Computed values

uranyl oxide [#221], (100) surface, atoms: as cut | r²SCAN+rVV10 | surface semilocal ionisation energy: 8.27 eV | surface semilocal electron affinity: 6.43 eV
CsMgCl3 [P63/mmc], (10-10) surface | r²SCAN+rVV10 | surface semilocal ionisation energy: 6.49 eV | surface semilocal electron affinity: 0.34 eV
UTeO6 [#14], (001) surface | r²SCAN+rVV10 | surface semilocal ionisation energy: 8.86 eV | surface semilocal electron affinity: 6.82 eV
YBi2TcO8 [C2/m], (001) surface | r2SCAN | surface semilocal ionisation energy: 7.75 eV | surface semilocal electron affinity: 5.82 eV